{"compound": "C₂₃H₂₈NO₃P", "space_group": "P1", "method": "r2SCAN+rVV10", "volume of the unit cell [Å³]": 501.8, "number of atoms in the cell": 56, "volume per atom [Å³]": 8.960}